First-principles data

| Crystal | Symmetry | System | Theory | Constant-volume heat capacity CV at 298 K (MLIP, harmonic approximation) [J/(mol K)] | measured |
|---|---|---|---|---|---|
| Y2SeS2 | Fddd, no. 70 | - | a learned potential, harmonic, at constant volume, on a structure that the potential relaxed and DFT didn't | 115.5 | - |
| KSrLaO3 | Imm2, no. 44 | - | a learned potential, harmonic, at constant volume, on a structure that the potential relaxed and DFT didn't | 133.2 | - |
| La2Cu | C2/m, no. 12 | - | a learned potential, harmonic, at constant volume, on a structure that the potential relaxed and DFT didn't | 73.5 | - |
| Nb3Mo3BeSn2 | P-62m, no. 189 | element: Sn | a learned potential, harmonic, at constant volume, on a structure that the potential relaxed and DFT didn't | 200.7 | - |
| Te6O11Cl2 | P21, no. 4 | - | a learned potential, harmonic, at constant volume, on a structure that the potential relaxed and DFT didn't | 380 | - |
| NaZnF3 | R3, no. 146 | - | a learned potential, harmonic, at constant volume, on a structure that the potential relaxed and DFT didn't | 109.5 | - |
| Ag2TaVO6 | P21, no. 4 | - | a learned potential, harmonic, at constant volume, on a structure that the potential relaxed and DFT didn't | 198 | - |
| LaRu2In2B | P4/mmm, no. 123 | - | a learned potential, harmonic, at constant volume, on a structure that the potential relaxed and DFT didn't | 134.4 | - |
| RbIBr2 | C2/m, no. 12 | - | a learned potential, harmonic, at constant volume, on a structure that the potential relaxed and DFT didn't | 98.0 | - |
| NaAu4Al4 | I422, no. 97 | element: Na | a learned potential, harmonic, at constant volume, on a structure that the potential relaxed and DFT didn't | 207.9 | - |
| NiBeAs | F-43m, no. 216 | element: Be | a learned potential, harmonic, at constant volume, on a structure that the potential relaxed and DFT didn't | 66.3 | - |
| Zr6RuPb2 | P-62m, no. 189 | element: Ru | a learned potential, harmonic, at constant volume, on a structure that the potential relaxed and DFT didn't | 216.9 | - |
| Nb3SnH2 | P42/mmc, no. 131 | element: H | a learned potential, harmonic, at constant volume, on a structure that the potential relaxed and DFT didn't | 98.4 | - |
| ZrV2H3 | R-3m | element: H | a learned potential, harmonic, at constant volume, on a structure that the potential relaxed and DFT didn't | 75.6 | - |
| Li2GeSiO5 | Cm, no. 8 | - | a learned potential, harmonic, at constant volume, on a structure that the potential relaxed and DFT didn't | 148.5 | - |
| ReOs2Sn3As4 | I4/mmm | element: Sn | a learned potential, harmonic, at constant volume, on a structure that the potential relaxed and DFT didn't | 235 | - |
| chalcopyrite AgGaSe2 | I-42d, no. 122 | element: Ag | a learned potential, harmonic, at constant volume, on a structure that the potential relaxed and DFT didn't | 94.8 | - |
| A-type Gd2O3 | - | - | a learned potential, harmonic, at constant volume, on a structure that the potential relaxed and DFT didn't | 103.5 | Gd2O3 (Ia-3): heat capacity 105.5 J/(mol K) (298.15 K) |
| YCuS2 | P21/c, no. 14 | - | a learned potential, harmonic, at constant volume, on a structure that the potential relaxed and DFT didn't | 91.6 | - |
| (H3O)UO2(PO4) | P21/c | - | PET-OMat, harmonic, at constant volume, on a structure that the potential relaxed and DFT didn't | 173 | - |
| LiCoAs | P4/nmm, no. 129 | - | a learned potential, harmonic, at constant volume, on a structure that the potential relaxed and DFT didn't | 66.6 | - |
| KNaSi8 | P2/m, no. 10 | - | a learned potential, harmonic, at constant volume, on a structure that the potential relaxed and DFT didn't | 209 | - |
| Hg2InGa3Te8 | P-4, no. 81 | - | a learned potential, harmonic, at constant volume, on a structure that the potential relaxed and DFT didn't | 337 | - |
| KAuBr4 | P21/c | - | a learned potential, harmonic, at constant volume, on a structure that the potential relaxed and DFT didn't | 144.6 | - |